Simulation summary

[DFT (PBEsol)] AgAlScZn in F-43m, No. 216 (remark: doubtful: the average over energy may be far from the value at the Fermi level itself, and can even change the other way): density of states within about 0.2 eV of the Fermi level = 0.302 states/eV per atom
[DFT (PBEsol)] CrFrTe2 in R-3m, No. 166: volume = 32 Å³/atom
[DFT (r2SCAN)] B2Ru5SiY2 in P4/mbm, No. 127: wavelength (dip in reflectance) = 540 nm, reflectance (dip in reflectance) = 40 %
[PET-OMat-S (machine-learned potential)] Ag2AuSn in Cmcm, No. 63: volume = 20 Å³/atom
[WC] orthorhombic tridymite (O2Si) in C222_1, No. 20, uniaxially strained by +2% along [100] (remark: doubtful): hole mass (harmonic mean over directions) = 2.496 m_e
[DFT (r2SCAN)] FePt5Ti4 in P4/mmm, No. 123: sizes of spin moments (with spin-orbit coupling, Ti) = 0.55 μB, sizes of spin moments (with spin-orbit coupling, Fe) = 3.00 μB, net spin moment (with spin-orbit coupling) = 0.26 μB per formula unit
[r²SCAN+rVV10] AgBaLaS3 in C2/m, No. 12: electron mass (along c) = 0.39 m_e, electron mass (along b) = 0.40 m_e, electron mass (normal to the bc plane) = 1.1 m_e
[DFT (r2SCAN)] Ti2CuGe2 in C2/m: states at the Fermi level = 0.54 per eV per atom
[HSE06 with spin–orbit coupling] Cd4O5Zn in R3m, No. 160, conduction electrons: Seebeck coefficient at 600 K (doping 1e+18 per cm³) = -363 μV/K, Seebeck coefficient at 600 K (doping 1e+19 per cm³) = -179 μV/K, Seebeck coefficient at 600 K (doping 1e+20 per cm³) = -59 μV/K
[DFT (r2SCAN)] PtAuAl in Cmmm, 1 + 1 superlattice: elastic Debye temperature = 176.6 K
[r²SCAN+rVV10] Cl4I2PaRb2 in I4/mmm, No. 139: calculated least direct gap = 1.25 eV, calculated band gap with spin-orbit coupling = 1.07 eV
[DFT (r2SCAN)] La6Pt5Au in C2/m: calculated band gap = 0.0 eV
[DFT (r2SCAN)] Sc9ZrAl2 in P4/mmm: shear modulus = 35.3 GPa, Young's modulus = 89.4 GPa, Poisson ratio = 0.27, density = 3.35 g/cm³, hydrostatic bulk modulus = 63.3 GPa, universal anisotropy index = 1.5
[r²SCAN+rVV10] C2ISr2 in P-1, No. 2: interband ε2 (0.5 eV) = 14, interband ε2 (0.75 eV) = 5.0, interband ε2 (1 eV) = 4.9, interband ε2 (1.25 eV) = 5.1, interband ε2 (1.5 eV) = 2.7, interband ε2 (2 eV) = 3.3
[DFT (r2SCAN)] CrHfSi in Pnma, No. 62: field gradient Vzz (Hf) = 2.44 ×10²¹ V/m², field gradient's asymmetry (Hf) = 0.71, quadrupole coupling size (Hf) = 199 MHz, highest NQR line (Hf) = 40.3 MHz, field gradient Vzz (Cr) = 1.34 ×10²¹ V/m², field gradient's asymmetry (Cr) = 0.66
[r²SCAN+rVV10] Ni(001)–NaF(001) interface (remark: this method failed a lab check: a work of adhesion's change between two substrates): work of separation = 0.46 J/m², work of adhesion (at most twice the metal's surface energy) = 0.46 J/m², contact angle = 148 degrees